* Mg2PdAu4 [I4/mmm, no. 139]: r2SCAN minimum Au–Au interatomic distance 2.78 Å, shortest Mg–Pd bond length 2.78 Å
* C8H14F2O5 [P-1, no. 2]: HSE06 computed smallest direct gap 7.65 eV, computed Eg (with SOC) 7.61 eV
* ordered Hg0.5Zn0.5Te [Pmn21, no. 31]: r²SCAN+rVV10 isochoric specific heat capacity (298 K) 0.186 J g⁻¹ K⁻¹
* Ba5Nb2O10 [Cmc21, no. 36]: r²SCANh computed VBM–CBM gap 4.01 eV
* Pr2Mo4O15 [P-1, no. 2]: r2SCAN elastic constant C11 89.6 GPa, elastic constant C12 31.2 GPa, elastic constant C13 36.7 GPa, elastic constant C22 102 GPa, elastic constant C23 40.8 GPa, elastic constant C33 108 GPa
* C8H30N4O12P4 [P-1]: r²SCAN+rVV10 shortest H–O bond length 1.00 Å, shortest H–N bond length 1.03 Å, shortest C–H bond length 1.09 Å, shortest C–N bond length 1.48 Å, shortest P–O bond length 1.50 Å
* NbRhGa [P-6m2]: r2SCAN resistivity–mean free path product along the worst axis 15.4 ×10⁻¹⁶ Ω m²
* Ta4Fe2N [Fd-3m, no. 227]: r2SCAN incompressibility 241 GPa
* Cd4Hg2S4TeSe [P1, no. 1], +3% isotropic strain within the (001) plane: r2SCAN lowest zone-centre optic mode frequency (negative when imaginary) 24.80 1/cm
* Ba3Sc2PuO9 [P-3m1]: r2SCAN convex hull distance ΔE_hull 0.0 meV atom⁻¹, cohesive energy of the solid 6.22 eV per atom, mass density 6.66 g/cm³, formation energy E_f calculated with spin–orbit coupling (SOC) -3.379 eV per atom
* AlAs, He_i diffusion, q = 0: RPA+ on r²SCAN's orbitals Em (3D) 0.74 eV
* Cu2(AsO4)Cl [P21/m, no. 11]: r2SCAN elastic constant C46 13.1 GPa
* NaCr5S8 [Cm, no. 8]: r2SCAN Js 0.14 T
* rhombohedral BiFeO3 [R3c]: r²SCAN+U 1D u_rms(Bi) at 298 K 0.085 Å, 1D u_rms(Fe) at 298 K 0.074 Å, 1D u_rms(O) at 298 K 0.090 Å
* VCrAl2 [Fm-3m, no. 225]: r2SCAN incompressibility 115 GPa
* amorphous Al0.48Ba0.24Si0.17Ca0.11O1.41: r²SCAN with HSE06's shift (remark: a learned potential made the glass) computed Tauc gap energy ET 5.678 eV, n(633 nm) 1.668
* InAl2N3 [P3m1, no. 156], 1.5 GPa: PBEsol atomic volume 11.9 A^3/atom
* SrCaZr2N4 [P4mm]: r²SCAN+D3(BJ)-ATM directionally averaged hole effective mass (harmonic mean) 0.614 mₑ
* Ga4AlAs3Sb2 [R3m, no. 160], -1.2% isotropic strain within the (10-10) plane: PBEsol lowest zone-centre optic mode frequency (negative when imaginary) 34.72 1/cm
* In2TiO3 [Pnma, no. 62]: r²SCAN+U incompressibility 35 GPa
* IrPtGe4 [P4/mmm, no. 123]: PBEsol incompressibility 148 GPa
* crystalline ScTiN2 deposited on amorphous HfO2, with 4.5 interfacial O atoms per nm²: r²SCAN with HSE06 band edges (remark: a learned potential made the glass; doubtful) p-type SBH 3.07 eV
* Sc2CoGaSe [P4/nmm, no. 129]: r2SCAN shortest Co–Ga bond length 2.43 Å, shortest Sc–Co bond length 2.69 Å, shortest Sc–Se bond length 2.73 Å
* tetragonal Nb5Ge3: r2SCAN average volume of niobium atoms by Bader partitioning 15.9 Å^3, average volume of germanium atoms by Bader partitioning 18.2 Å^3